Ag2Sn3SiAs6 in P1, #1
functional: r2SCAN
unit cell volume: 315.5 Å³
number of atoms in the cell: 12

antifluorite Li2Se in Fm-3m
functional: r2SCAN+rVV10
unit cell volume: 211.9 Å³
number of atoms in the cell: 12

CaMnB4 in Cmmm, #65
functional: r2SCAN
volume of the unit cell (24 atoms): 231.8 Å³
volume per atom: 9.660 Å³

K2LiAlCl6 in Fm-3m, #225
functional: r2SCAN+rVV10
unit-cell volume: 903.6 Å³
number of formula units Z: 4
volume per atom: 22.59 Å³

KSe3Cl in R3m
functional: MACE-MPA-0 (machine-learned potential)
unit cell volume (hexagonal axes): 479.7 Å³
number of formula units Z: 3
volume per atom: 31.98 Å³

ScSeTe in P-1, #2
functional: LDA
cell volume V (Z = 2): 148.8 Å³

Sc2MgC in R-3m, #166
functional: r2SCAN
unit cell volume (hexagonal axes, 12 atoms): 231.4 Å³
volume per atom: 19.28 Å³

BaAg2F4 in I41/a, #88
functional: r2SCAN
unit-cell volume (28 atoms): 492.2 Å³
volume per atom: 17.58 Å³

Al5Bi2AsSe3 in Pmm2
functional: LDA
unit-cell volume: 295.9 Å³
number of formula units Z: 1

USn2 in Cmmm, #65
functional: r2SCAN
unit cell volume (12 atoms): 318.1 Å³

Sn2C in I-4m2, #119
functional: HSE06
volume of the unit cell: 260.6 Å³
number of formula units Z: 4

LiRaCl3 in P4/mbm, #127
functional: r2SCAN+rVV10
conventional cell volume: 235.1 Å³
number of formula units Z: 2
volume per atom: 23.51 Å³